Calculated properties

r2SCAN+rVV10 run on triclinic C20H20N10NiO2S4 [P-1] finished: electron effective mass in a direction tilted 13 degrees from the a axis = 4.6 m_e, effective electron mass at 18° to the [111] direction = 10 m_e, effective electron mass at 15° to the [01−1] direction = 20 m_e
r2SCAN+rVV10 run on RbLi2TaSe4 [Ama2] finished: electron effective mass me* along the c direction = 1.5 m_e, electron effective mass me* along the a direction = 2.1 m_e, electron effective mass along b = 9.4 m_e
r2SCAN+rVV10 run on monoclinic Tl3La2NdTe6 [C2/m] finished: electron effective mass me* along the a direction = 0.51 m_e, electron effective mass along b = 0.56 m_e, effective mass of electrons along the ab-plane normal = 2.1 m_e
r2SCAN+rVV10 run on monoclinic Sn(SH)I [C2/m] finished: electron effective mass in a direction tilted 11 degrees from the a axis = 0.19 m_e, electron effective mass along b = 0.50 m_e, electron effective mass in a direction tilted 11 degrees from the perpendicular to the ab plane = 2.4 m_e
r2SCAN+rVV10 run on monoclinic Cs2BaSrBr6 [P21/c] finished: electron effective mass along b = 0.37 m_e, electron effective mass perpendicular to that direction = 0.38 m_e
r²SCAN run on monoclinic Zr(Se2O5)(SeO4) [Cc] finished: effective electron mass at 11° to the c direction = 1.3 m_e, electron effective mass along b = 2.2 m_e, effective mass of electrons at an angle of 11° to the normal of the (100) plane = 3.9 m_e
r2SCAN+rVV10 run on tetragonal Ra2NpS6 [P42/nmc] finished: electron effective mass in the ab plane = 2.5 m_e
r2SCAN+rVV10 run on rhombohedral NaAg2LaCl6 [R-3] finished: electron effective mass in the ab plane = 5.7 m_e, electron effective mass me* along the c direction = 8.3 m_e